Simulation summary

According to DFT-r2SCAN, tetragonal Sm2MoMn3Ge4 (P-4m2, no. 115) has a unit-cell volume of 186.6 Å³ and a number of formula units Z of 1.
At the DFT-r2SCAN level, Ruddlesden-Popper barium orthostannate (I4/mmm, no. 139) shows a unit-cell volume (14 atoms) of 230.3 Å³.